monoclinic thallium copper palladium chloride (Tl2CuPdCl6) in P21/m; r²SCAN+rVV10; cell volume per atom 25.7 A^3/atom